Within r²SCAN, Ba3CaRh2O9 (C2/c, No. 15) is found to have a magnetic moment of 0.27 Bohr magnetons per atom.

CoNi12Cu3 (P4/mmm, No. 123) was studied in PBEsol+SOC, where its magnetic moment equals 0.50 Bohr magnetons per atom.

Within r2SCAN+U, Cs3Pb2CuF9 (C2/m, No. 12) is found to have a magnetic moment of 0.00 Bohr magnetons per atom.

Within r²SCAN, MgFeIr4Ga2 (P4/mmm) is found to have a magnetic moment of 0.54 Bohr magnetons per atom.

Within r²SCAN, CoZn4 (I4/m, No. 87) is found to have a magnetic moment of 0.20 Bohr magnetons per atom.

Lu2RuO5 (P4_2/m, No. 84) was studied in r²SCAN (remark: the magnetic order is undecided), where its magnetic moment equals 0.12 Bohr magnetons per atom.

In experiments on BiFeO3 (perovskite), the saturation moment per atom is 0.01 μB (in a saturating field, 5 K, weak ferromagnetism of canted antiferromagnet, epitaxial film, SQUID magnetometry). R-phase BiFeO3 (+3.6% shear strain between [0001] and [11-20]) was studied in GGA-PBEsol, where its magnetic moment equals 0.00 Bohr magnetons per atom.

Within HSE, V2ClI5 (Amm2, No. 38) is found to have a magnetic moment of 0.50 Bohr magnetons per atom.

PdHf2O5 (P-1, No. 2) was studied in r²SCAN, where its magnetic moment equals 0.00 Bohr magnetons per atom.

Within r2SCAN+rVV10, AgCdCl4 (P2_1/c, No. 14) is found to have a magnetic moment of 0.00 Bohr magnetons per atom.

Within r²SCAN, Cr2CoIr (P4/mmm) is found to have a magnetic moment of 0.26 Bohr magnetons per atom.

MnCo3H (I4mm) was studied in r²SCAN, where its magnetic moment equals 1.70 Bohr magnetons per atom.

TlMoF4 (P21/c) was studied in r²SCAN, where its magnetic moment equals 0.00 Bohr magnetons per atom.

Within r²SCAN, W2Co3Ni3 (R32) is found to have a magnetic moment of 0.00 Bohr magnetons per atom.

Cs5OsO6 (C2/m) was studied in r²SCAN, where its magnetic moment equals 0.00 Bohr magnetons per atom.

hP12-WB2 (P6_3/mmc, No. 194) was studied in r²SCAN, where its magnetic moment equals 0.00 Bohr magnetons per atom.

RbBa3Zr4O12 (Im-3m) was studied in r²SCAN (remark: the magnetic order is undecided), where its magnetic moment equals 0.05 Bohr magnetons per atom.

SrMgO2 (Pnma, No. 62) was studied in r²SCAN, where its magnetic moment equals 0.00 Bohr magnetons per atom.

Within r²SCAN, Ag2MgSiS4 (Pmn2_1, No. 31) is found to have a magnetic moment of 0.00 Bohr magnetons per atom.

LaSc4Si4 (P2_12_12_1, No. 19) was studied in r²SCAN, where its magnetic moment equals 0.13 Bohr magnetons per atom.

Sc2VO5 (P1, No. 1) was studied in HSE (remark: the magnetic order is undecided), where its magnetic moment equals 0.12 Bohr magnetons per atom.

Within r²SCAN, HfMnPtRh (F-43m) is found to have a magnetic moment of 1.26 Bohr magnetons per atom.

Na15SrIn4O9F11 (Pm, No. 6) was studied in r²SCAN, where its magnetic moment equals 0.00 Bohr magnetons per atom.

Within r²SCAN, Zr4N3H (R3m, No. 160) is found to have a magnetic moment of 0.00 Bohr magnetons per atom.

Within r²SCAN, a (10-10) slab of FePt3 (P6_3/mmc, No. 194) (9.5 Å film) is found to have a magnetic moment of 1.21 Bohr magnetons per atom.

Within HSE, La3BiO6 (R-3) is found to have a magnetic moment of 0.00 Bohr magnetons per atom.

orthorhombic SrPbO3 (Pnma) was studied in r²SCAN, where its magnetic moment equals 0.00 Bohr magnetons per atom.

MgV2Rh3 (P4/mmm, No. 123) was studied in rSCAN, where its magnetic moment equals 0.35 Bohr magnetons per atom.

Within r2SCAN+U, InCrSbO6 (P42nm) is found to have a magnetic moment of 0.22 Bohr magnetons per atom.

Within r2SCAN+D3(BJ), V2Sn3Se10 (P-3m1, No. 164) (at 2 GPa) is found to have a magnetic moment of 0.15 Bohr magnetons per atom.

Experimentally, MnNi3 (Cu3Au(L1_2) type, ordered, Pm-3m) has a saturation moment per atom of 1.1 μB (extrapolated to 0 K, highest reported value). MnNi3 (R-3m, No. 166) was studied in SOGGA11, where its magnetic moment equals 1.23 Bohr magnetons per atom.

Within r²SCAN, Pd2O3 (C2/m, No. 12) is found to have a magnetic moment of 0.00 Bohr magnetons per atom.